Computed values

Task: estimate the r2SCAN+rVV10 result for N-ended δ-MoN-type MoN(11−20) covered by Cr(110) (remark: this method failed its lab check).
Answer: work of separation W$_{sep}$ 3.75 J/m^2, work of adhesion W$_{ad}$ (at most 2γ_metal) 3.75 J/m^2 and Young contact angle θ$_{Y}$ 79 degrees

Q: What does r2SCAN+rVV10 give for the cubic Si(100)/orthorhombic Bi$_{2}$GeO$_{5}$(100) interface?
A: The work of separation W$_{sep}$ is 2.68 J/m^2, the shortest interatomic distance across the interface is 1.65 Å and the interface dipole (ID) is -0.674 eV.

Q: What does r2SCAN+rVV10 give for the WC-type MoP(10-11)/C15 MgCu$_{2}$(111) interface?
A: The work of separation W$_{sep}$ is 3.32 J/m^2, the shortest interatomic distance across the interface is 2.26 Å and the contact potential difference Φ(film) − Φ(substrate) is -0.22 eV.

Q: What does r2SCAN+rVV10 give for the rhombohedral InSe(0001)/tetragonal ScVO$_{4}$(100) interface?
A: The work of separation W$_{sep}$ is 0.25 J/m^2, the shortest interatomic distance across the interface is 3.17 Å and the interface dipole (ID) is 0.08 eV.

Q: What does r2SCAN+rVV10 give for the orthorhombic Ba$_{2}$ZnAs$_{2}$(010)/cubic AlAs(110) interface?
A: The work of separation W$_{sep}$ is 0.567 J/m^2, the shortest interatomic distance across the interface is 2.56 Å and the interface dipole (ID) is -1.72 eV.

Q: What does r2SCAN+rVV10 give for the body-centered tetragonal In(101)/cubic YPt$_{3}$(100) interface, coincidence cell 4?
A: The work of separation W$_{sep}$ is 3.35 J/m^2, the shortest interatomic distance across the interface is 2.67 Å and the contact potential difference Φ(film) − Φ(substrate) is -1.44 eV.

Q: What does r2SCAN+rVV10 give for Fm-3m NaI(110) on F-43m GaAs(110)?
A: The work of separation W$_{sep}$ is 0.259 J/m^2, the shortest interatomic distance across the interface is 2.78 Å and the interface dipole (ID) is -0.415 eV.

Task: estimate the r2SCAN+rVV10 result for R-3m TlBiS2(0001) on P42/nmc HfO2(101).
Answer: work of separation W$_{sep}$ 0.26 J/m^2, shortest interatomic distance across the interface 2.71 Å and interface dipole (ID) -0.41 eV

Q: What does r2SCAN+rVV10 give for the hexagonal Zr(0001)/tetragonal Ta$_{2}$B(001) interface, coincidence cell 4?
A: The work of separation W$_{sep}$ is 4.60 J/m^2, the shortest interatomic distance across the interface is 2.51 Å and the contact potential difference Φ(film) − Φ(substrate) is -1.10 eV.

Task: estimate the r2SCAN+rVV10 result for the body-centered tetragonal In(101)/orthorhombic SrNbO$_{3}$(010) interface.
Answer: work of separation W$_{sep}$ 1.09 J/m^2, shortest interatomic distance across the interface 3.44 Å and contact potential difference Φ(film) − Φ(substrate) 1.63 eV

Q: What does r2SCAN+rVV10 give for the cubic AgSbF$_{6}$(110)/tetragonal HgCdTe$_{2}$(100) [zincblende (110)] interface?
A: The work of separation W$_{sep}$ is 0.602 J/m^2, the shortest interatomic distance across the interface is 2.42 Å and the interface dipole (ID) is 1.29 eV.

Q: What does r2SCAN+rVV10 give for the zinc-blende ZnTe(110)/cubic BaSnO$_{3}$(100) interface?
A: The work of separation W$_{sep}$ is 0.720 J/m^2, the shortest interatomic distance across the interface is 2.01 Å and the interface dipole (ID) is 0.978 eV.